Computed values

* PaMnSi2 in Pnma: r²SCAN+rVV10 total spin moment 0.00 μB/formula unit